DFT results

According to r2SCAN-L, SnPb5SeTeS4 (Pm) (remark: doubtful: it includes the strain energy of another functional's geometry) has an enthalpy of mixing ΔH_mix from the Pm end members SnPb5SeTe5 and SnPb5SeS5 of 20.55 meV atom⁻¹.